Simulation summary

Calculations on sodium silver aluminum fluoride (NaAg2AlF8) in C2/m with DFT (r2SCAN) yield a mh* along b of 3.3 m_e and a hole effective mass at 8° from the normal to the ab plane of 12 m_e.